DFT results

* R-3m LaCuO2(01-12) with a 6H SiC(10-10) overlayer: r2SCAN+rVV10 minimum distance across the interface d_min 1.65 Å